Simulation summary

Ag4Zn (I4/m, #87) by r2SCAN => unit-cell volume 166.5 Å³, number of atoms in the cell 10